DFT results

magnesium boron nitride (P4/mmm), holes
functional: HSE06 + spin-orbit coupling
Seebeck coefficient S at T = 300 K and doping concentration 1e+18 cm⁻³: 700 uV/K
Seebeck coefficient S at T = 300 K and doping concentration 1e+19 cm⁻³: 502 uV/K
Seebeck coefficient S at T = 300 K and doping concentration 1e+20 cm⁻³: 304 uV/K
Seebeck coefficient S at T = 300 K and doping concentration 1e+21 cm⁻³: 115 uV/K

CsKCo2Br8 (P-1)
functional: r2SCAN+U+rVV10
net magnetization: 0.00 Bohr magnetons per atom